monoclinic H4MnO2Cl2 in C2/m / CHGNet 0.3.0 (machine-learned potential) (remark: not the ground state; doubtful: it relaxed to a cell whose proportions differ from the given one's by over 8%) / unit cell volume (18 atoms) 260.0 Å³
monoclinic Ni4GeSi3 in P21/m / r²SCAN / unit cell volume 196.0 Å³ / number of formula units Z 2
Ti3CN2 in C2/m / r²SCAN / volume of the conventional unit cell 233.5 Å³ / number of atoms in the cell 24
rhombohedral Pb3Mg2S3Se2 in R3m / OFR2 / unit-cell volume (hexagonal axes) 702.6 Å³ / number of formula units Z 3 / volume per atom 23.42 Å³
trigonal ScInAlN3 in P-3m1 / PET-OMAD-S (machine-learned potential) / volume of the conventional unit cell 127.8 Å³ / number of atoms in the cell 12 / volume per atom 10.65 Å³
TiPdPtGa in F-43m / HSE12s / volume of the conventional unit cell (16 atoms) 239.4 Å³ / volume per atom 14.96 Å³
orthorhombic HfPtSi2 in Pmc21 / GGA-PBE / unit cell volume 132.7 Å³ / number of atoms in the cell 8
trigonal BaSr2Sb2 in P-3m1 / PBEsol+D3 / unit cell volume 191.1 Å³ / number of formula units Z 1
MgZn5O6 in R3 / BLYP / cell volume V (hexagonal axes, 36 atoms) 457.6 Å³ / volume per atom 12.71 Å³
A-type lutetium oxide in P-3m1 / MACE-MPA-0 (machine-learned potential) / cell volume V (Z = 1) 63.48 Å³ / volume per atom 12.70 Å³
monoclinic TiPdTe4 in Cm / rev-vdW-DF2 / unit cell volume (12 atoms) 311.6 Å³
trigonal V3Mo2Cr4 in P-3m1 / r²SCAN / unit cell volume (9 atoms) 115.8 Å³
monoclinic Mn2VO5 in C2/c / r2SCAN+U / volume of the unit cell (Z = 4) 333.8 Å³
trigonal InAl4BAs6 in P3m1 / OFR2 / unit cell volume 265.8 Å³ / number of atoms in the cell 12
orthorhombic HfIrSi in Pnma / r²SCAN / volume of the unit cell (12 atoms) 188.2 Å³
monoclinic ZrVSnSe6 in Cm / r2SCAN+D3(BJ) / volume of the conventional unit cell 433.0 Å³ / number of formula units Z 2 / volume per atom 24.05 Å³
cubic CdSnGa4O8 in F-43m / GFN1-xTB (tight binding) / unit-cell volume 681.9 Å³ / number of formula units Z 4
monoclinic Sn2P5O15 in Pc / r²SCAN / cell volume 618.2 Å³ / number of atoms in the cell 44
tetragonal Sr3ZnFe2O6 in P4/mmm / PET-OMat-S (machine-learned potential) / cell volume V 171.8 Å³ / number of atoms in the cell 12 / volume per atom 14.31 Å³
trigonal Y3RuAs2 in P-3m1 / r²SCAN / unit cell volume 145.3 Å³ / number of formula units Z 1
monoclinic MgCdNb2S7 in C2 / WC / unit cell volume (Z = 2) 535.3 Å³
tetragonal Rh5Ir2Zn in I4/mmm / r²SCAN / unit cell volume (Z = 2) 221.4 Å³
SnO in Fm-3m / r2SCAN+rVV10 / unit cell volume 129.5 Å³ / number of formula units Z 4 / volume per atom 16.19 Å³
tetragonal Y2Ag2In in P4/mbm / r²SCAN / cell volume V (10 atoms) 238.3 Å³